HfWTi2O8 (Cmm2, no. 35) by PET-OMat-S (machine-learned potential) → cell volume V 279.4 Å³, number of formula units Z 2, volume per atom 11.64 Å³
Bi2TeI (R-3m) by SevenNet-l3i5+D3(BJ) (machine-learned potential) → volume of the conventional unit cell (hexagonal axes) 879.6 Å³, number of formula units Z 6, volume per atom 36.65 Å³
ordered Cd0.5Zn0.5Se (R3m, no. 160) by DFT (PBEsol) → volume of the conventional unit cell (hexagonal axes) 301.1 Å³, number of atoms in the cell 12
barium iron tantalate (P4/mmm, no. 123) by DFT (PBE) (remark: not the ground state) → cell volume 137.6 Å³, number of atoms in the cell 10, volume per atom 13.76 Å³